Computed values

r²SCAN gives HgCaSb₂ in No. 129 a conventional cell volume of 218.2 Å³, a number of formula units Z of 2 and a volume per atom of 27.27 Å³.